{"compound": "YAgAl", "space_group": "P-62m", "method": "PET-MAD-S 1.6 (machine-learned potential)", "volume of the conventional unit cell [Å³]": 192.6, "number of formula units Z": 3}
{"compound": "Ba4O3", "space_group": "P-43m", "method": "BEEF-vdW", "volume of the conventional unit cell [Å³]": 228.7, "number of formula units Z": 1}